Calculated properties

Ga3AlSb4 (P-43m), Mg on Ga's site, in the growth that favours it most; r2SCAN+rVV10 with HSE06 band edges; ΔHf (EF = E_VBM + Eg/2) 0.30 eV
Bi2Sr2O5 (P21/m), Li(Sr), crystallographic site 2e at (0.11, 0.25, 0.15), synthesis conditions most favoring the defect; r2SCAN with HSE06 band edges (remark: further charges may be stable); ΔHf (EF = E_VBM + Eg/2) 1.75 eV
BeLiP (P4/nmm), O(P), at the chemical potential limit most favorable to the defect; r2SCAN with HSE06 band edges; ΔHf (EF = E_VBM + Eg/2) 2.04 eV
diamond cubic Si (Fd-3m), P on Si's site, in the growth that favours it most; r2SCAN with HSE06 band edges (remark: further charges may be stable); ΔHf (EF = E_VBM + Eg/2) 0.27 eV
CaMg3(CO3)4 (R32), La on Ca's site, in the growth that favours it most; r2SCAN with HSE06 band edges (remark: further charges may be stable); ΔHf (EF = E_VBM + Eg/2) 0.62 eV
barium zirconium borate (BaZr(BO3)2) (R-3), V(Zr), at the chemical potential limit most favorable to the defect; r2SCAN with HSE06 band edges; ΔHf (EF = E_VBM + Eg/2) 3.20 eV
sillenite-type bismuth silicon oxide, Cl(O), Wyckoff position 8c at (0.2, 0.2, 0.2), growth conditions giving the defect its lowest formation energy; r2SCAN with HSE06 band edges (remark: further charges may be stable); ΔHf (EF = E_VBM + Eg/2) 1.13 eV
tetradymite Bi2Te2S, N(Te), at the chemical potential limit most favorable to the defect; r2SCAN+rVV10 with HSE06 band edges; ΔHf (EF = E_VBM + Eg/2) 3.05 eV
Bi2Mg2Ca (P-3m1), Mg(Ca), at the chemical potential limit most favorable to the defect; r2SCAN+rVV10 with HSE06 band edges; ΔHf (EF = E_VBM + Eg/2) 0.10 eV
orthorhombic perovskite barium zirconium trisulfide, S(i), at the chemical potential limit most favorable to the defect; r2SCAN+rVV10 with HSE06 band edges (remark: further charges may be stable); ΔHf (EF = E_VBM + Eg/2) 0.95 eV
CdSO4·H2O (P21/c), O(i), at the chemical potential limit most favorable to the defect; r2SCAN with HSE06 band edges; ΔHf (EF = E_VBM + Eg/2) 3.19 eV
MgCu2SiSeS3 (Cm), S(Se), at the chemical potential limit most favorable to the defect; r2SCAN with HSE06 band edges; ΔHf (EF = E_VBM + Eg/2) -0.05 eV
AlCd2AgS4 (I-42m), F(S), at the chemical potential limit most favorable to the defect; r2SCAN with HSE06 band edges (remark: further charges may be stable); ΔHf (EF = E_VBM + Eg/2) 1.44 eV
InGa2N3 (Cmc21), Si on Ga's site, in equilibrium with the phases into which the crystal would decompose; r2SCAN with HSE06 band edges (remark: further charges may be stable); ΔHf (EF = E_VBM + Eg/2) -0.73 eV
NiMgLa2O6 (R-3), Mg(La), at the chemical potential limit most favorable to the defect; r2SCAN with HSE06 band edges; ΔHf (EF = E_VBM + Eg/2) 2.67 eV
UTm6O12 (R-3), U(Tm), at the chemical potential limit most favorable to the defect; r2SCAN with HSE06 band edges (remark: further charges may be stable); ΔHf (EF = E_VBM + Eg/2) -2.20 eV
Hf2ON2 (I4/mmm), V(Hf), at the chemical potential limit most favorable to the defect; r2SCAN with HSE06 band edges (remark: further charges may be stable); ΔHf (EF = E_VBM + Eg/2) 9.96 eV
ZrO2 (Pca21), Y on Zr's site, in the growth that favours it most; r2SCAN with HSE06 band edges; ΔHf (EF = E_VBM + Eg/2) -0.02 eV
KSrCoH6 (F-43m), La on Sr's site, in equilibrium with the phases into which the crystal would decompose; r2SCAN with HSE06 band edges (remark: further charges may be stable); ΔHf (EF = E_VBM + Eg/2) -0.88 eV
delafossite silver gallate (R-3m), V(Ga), assuming phase equilibrium with the bulk decomposition products; r2SCAN with HSE06 band edges; ΔHf (EF = E_VBM + Eg/2) 4.84 eV
AlZnSbTe (R3m), Si(Al), at the chemical potential limit most favorable to the defect; r2SCAN+rVV10 with HSE06 band edges; ΔHf (EF = E_VBM + Eg/2) 1.06 eV
MgTe2O5 (Pbcn), interstitial Mg, in the growth that favours it most; r2SCAN with HSE06 band edges (remark: further charges may be stable); ΔHf (EF = E_VBM + Eg/2) 3.68 eV
ordered Zr0.75Ti0.25O2 (I-42m), Eu(Zr), Wyckoff position 2a at (0, 0, 0), chemical potentials most favourable to the defect; r2SCAN with HSE06 band edges; ΔHf (EF = E_VBM + Eg/2) 0.06 eV
Cd4Te2SeS (I-42m), H(i), at the chemical potential limit most favorable to the defect; r2SCAN+rVV10 with HSE06 band edges (remark: further charges may be stable); ΔHf (EF = E_VBM + Eg/2) 1.20 eV